Calculated properties

Within r²SCAN+U shifted to the HSE06 gap, MgMo2O2(PO4)2 [No. 2] is found to have a n(0) of 2.07, an optical dielectric constant of 4.29, a RI at 589 nm of 1.95, a birefringence in the long-wavelength limit of 0.561, a Δn(589 nm) of 0.293 and a direct absorption onset at α = 1 μm⁻¹ of 1.94 eV.

Li5SnGe [No. 160] was studied in GGA-PBEsol, where its volume per atom equals 16.1 Å3/atom.

Within r²SCAN+D3(BJ), a two-dimensional structure of ZrTiS4 [No. 10] (2 layers thick) is found to have a VBM depth below vacuum of 6.42 eV.

Y3GaC [No. 221] was studied in HSE06 with spin–orbit coupling, where its relaxation-time-normalized electrical conductivity of the undoped crystal at 300 K equals 12 ×10¹⁸ per Ω m s, its relaxation-time-normalized electrical conductivity of the undoped crystal at 600 K equals 14 ×10¹⁸ per Ω m s and its relaxation-time-normalized electrical conductivity of the undoped crystal at 900 K equals 19 ×10¹⁸ per Ω m s.

Au4SnSb [No. 123] was studied in rev-vdW-DF2, where its electronic DOS in a window of about ±0.2 eV centered on the Fermi energy equals 0.334 states/eV per atom.

Within r²SCAN+D3(BJ), Sb2N4Se3S [Cm] is found to have a volume per atom of 24.7 Å3/atom.

Within HSE, Mn2IrO4 [No. 74] (Imma site ordering, fraction of unlike pairs = 46%) (remark: not the ground state) is found to have a magnetic moment of 1.29 μB/atom.

Within r²SCAN, TiRhPtIn [I-4m2] is found to have a DOS at E_F of 0.23 per eV per atom.